Q: What does r2SCAN meta-GGA give for Ca2Cs3F9Hg (#164)?
A: The conduction-band effective mass is 1.40 m_e.

Task: estimate the GGA-PBEsol result for GaAlBP3 (P3m1).
Answer: conduction-band effective mass 0.39 m_e

Task: estimate the r2SCAN meta-GGA result for Cs2I4Te (#139).
Answer: conduction-band effective mass 0.59 m_e

Q: What does HSE06 hybrid DFT give for MgNa4Se8Si2Zn (#38) (at 1 GPa)?
A: The conduction-band effective mass is 0.23 m_e.

Q: What does GGA-PBEsol give for AlInN5Sc3 (#160) (+1.5% biaxial strain in the (10-10) plane) (remark: doubtful)?
A: The conduction-band effective mass is 0.45 m_e.

Task: estimate the r2SCAN meta-GGA result for EuLi2S4Si (#121).
Answer: conduction-band effective mass 0.44 m_e

Q: What does r2SCAN+rVV10 give for C8H20Cl4CuN2O4 (#14)?
A: The conduction-band effective mass is 4.10 m_e.

Task: estimate the MN15-L result for ordered Hg0.5Zn0.5Se (#26).
Answer: conduction-band effective mass 0.07 m_e

Task: estimate the r2SCAN meta-GGA result for CaO6SrTi2 (#121) (on the lattice of SrCaHf2O6).
Answer: conduction-band effective mass 0.84 m_e

Task: estimate the HSE12 result for Cd3HgS2Se2 (#38).
Answer: conduction-band effective mass 0.12 m_e

Task: estimate the r2SCAN+U result for Ba2MnO24Sr6Ti7 (#35).
Answer: conduction-band effective mass 1.90 m_e

Q: What does r2SCAN+U give for F5Fe6O7 (#1)?
A: The conduction-band effective mass is 1.80 m_e.

Q: What does GGA-PBEsol give for AgBaPSe4 (#82) (remark: doubtful: it relaxed to a cell whose proportions differ from the given one's by over 8%)?
A: The conduction-band effective mass is 1.48 m_e.

Task: estimate the r2SCAN meta-GGA result for BeBiF5 (#15).
Answer: conduction-band effective mass 0.82 m_e

Task: estimate the r2SCAN+rVV10 result for AsF4Na (#14).
Answer: conduction-band effective mass 3.30 m_e

Task: estimate the r2SCAN+rVV10 result for N2O4 (#2).
Answer: conduction-band effective mass 3.10 m_e

Q: What does DFT-LDA give for Sb4TeSe3Cl4 (P3m1) (-1.6% biaxial strain in the (0001) plane)?
A: The conduction-band effective mass is 0.19 m_e.

Task: estimate the r2SCAN meta-GGA result for weberite CuF7GaNa2.
Answer: conduction-band effective mass 18.00 m_e

Q: What does r2SCAN+D4 give for Br5N2P (#1)?
A: The conduction-band effective mass is 1.36 m_e.

Q: What does r2SCAN meta-GGA give for Cd2Zn2SSe3 (R3m)?
A: The conduction-band effective mass is 0.12 m_e.

Task: estimate the HSE06 hybrid DFT result for α-PbO2-type SnO2 (Pbcn) (-4.5% biaxial strain in the (100) plane).
Answer: conduction-band effective mass 0.23 m_e
In experiments on unstrained SnO2 (P42/mnm), the electron mass is 0.3 m_e (density-of-states).

Task: estimate the r2SCAN+rVV10 result for Ge3MgS2Se2 (#166) (remark: doubtful).
Answer: conduction-band effective mass 0.28 m_e

Task: estimate the r2SCAN+rVV10 result for K4Y3NpS8 (R-3m).
Answer: conduction-band effective mass 0.56 m_e

Task: estimate the r2SCAN+rVV10 result for FrI2Tl (#166).
Answer: conduction-band effective mass 0.44 m_e

Q: What does r2SCAN meta-GGA give for Ag2Cs3F9Na (#164)?
A: The conduction-band effective mass is 3.30 m_e.

Task: estimate the r2SCAN meta-GGA result for NiO8Pu2 (#12).
Answer: conduction-band effective mass 2.00 m_e

Task: estimate the r2SCAN+rVV10 result for P2O3 (P21).
Answer: conduction-band effective mass 1.40 m_e

Q: What does OFR2 give for ordered In0.8Al0.2Sb (#160) (remark: doubtful: the gap is so narrow that the bands may be inverted)?
A: The conduction-band effective mass is 0.02 m_e.

Q: What does r2SCAN meta-GGA give for Pb3CaTe4 (Cmmm) (remark: doubtful)?
A: The conduction-band effective mass is 0.15 m_e.

Task: estimate the r2SCAN+rVV10 result for K3PrTe6Tm2 (#12).
Answer: conduction-band effective mass 0.49 m_e

Task: estimate the r2SCAN meta-GGA result for NbO4Rb3 (#139) (remark: doubtful).
Answer: conduction-band effective mass 0.38 m_e

Q: What does r2SCAN+rVV10 give for Cu2Br13 (P-1)?
A: The conduction-band effective mass is 9.40 m_e.